Au₂In₂Sn (P3m1) by PBEsol → unit-cell volume (Z = 1) 118.8 Å³, volume per atom 23.77 Å³
RbK₂LiPb₄ (Cmcm) by r2SCAN → unit-cell volume 1195 Å³, number of formula units Z 4, volume per atom 37.34 Å³